orthorhombic ScInS3 (space group Cmc2_1), hole-type charge carriers by HSE06+SOC -> (PF/τ)_max (900 K, abs(S) ≥ 100 μV/K) 22 ×10¹⁰ W/(m K² s)